Computed values

CaRuSiO5 in C2/c by r2SCAN → conventional cell volume 370.6 Å³, number of atoms in the cell 32
B1 GaN by PBEsol+D3(BJ) → unit cell volume 75.16 Å³, number of formula units Z 4
TaAu in P4/mmm by HSE06 → volume of the unit cell (Z = 1) 34.63 Å³
CdSnI4 in P2/m by HSE06+D3 → cell volume V 218.8 Å³, number of formula units Z 1